First-principles data

With r2SCAN, we obtain for CoPd3Au (Cm) a net moment of 0.55 μB/atom.